DFT results

C13H14O7 [C2/c] was studied in DFT-HSE06, where its calculated band gap equals 3.39 eV.